Calculated properties

1. monoclinic CoNbTi4 (#12): DFT-r2SCAN local magnetic moment on Nb 0.12 μ_B, local magnetic moment on Co 1.34 μ_B
2. monoclinic PuU2Na2Se6 (#12): r2SCAN+rVV10 cohesive energy 4.73 eV atom⁻¹, crystal density 6.58 g/cm^3, formation energy with SOC -1.607 eV atom⁻¹
3. orthorhombic IrGd3 (#62), (001) slab, outermost layer 2 Gd, subsurface Gd: DFT-r2SCAN tensile surface stress τ averaged over in-plane directions 1.3 N/m
4. SrTiO3 (Imma), electrons: HSE06 with spin–orbit coupling maximum power factor divided by relaxation time at 300 K with a Seebeck coefficient magnitude of at least 100 μV/K 24 ×10¹⁰ W/(m K² s)
5. hexagonal Nb2PB (#194): PET-OMat-S (machine-learned potential) mean atomic volume 14.3 Å^3/atom
6. monoclinic niobium(V) oxynitride (#12): DFT-r2SCAN Nb–N nearest-neighbor distance 1.88 Å, Nb–O nearest-neighbor distance 1.89 Å
7. rhombohedral TaAlCa2O6 (#148): DFT-r2SCAN ε∞ (isotropic average) 4.003, direction-averaged n(0) 2.001, refractive index difference ne − no -0.030
8. PbZrO4 (P2/c): DFT-PBEsol calculated Eg^dir 1.92 eV